{"compound": "AgTeO₃", "space_group": "P2₁/m, monoclinic", "method": "PBEsol+D3(BJ)", "remark": "doubtful: it includes the strain energy of another functional's geometry", "ΔH_f [eV atom⁻¹]": -0.79}